DFT results

compound  space group  system  theory  cubic anharmonic force as a percentage of the harmonic force at classical thermal displacements  percentage share of four-phonon interactions in the scattering of heat-conducting phonons  percentage of κ_lat carried by phonon coherences
CaZrV2O8  I-4m2  at 300 K  DFT (r2SCAN)  14  9  10
In2AlCrO6  R3  at 600 K  r2SCAN+U  19  6  9
body-centered tetragonal NbO2  I41/a  at 600 K  DFT (r2SCAN)  23  8  35
MnFeSi2O6  C2/c  at 300 K  r2SCAN+U  14  11  12